When NiPdPt2 (R3m) is calculated with DFT-r2SCAN, the magnetization is 0.39 T and the electron spin polarisation at εF is -20 %.